## Ta2WN3 (space group P-62m)
PET-MAD-S 1.6 (machine-learned potential) results
unit cell volume: 67.23 Å³
number of formula units Z: 1
volume per atom: 11.21 Å³

## LiZnPTeSe3 (space group P1)
PET-OMAD-S (machine-learned potential) results
conventional cell volume: 179.6 Å³
number of atoms in the cell: 7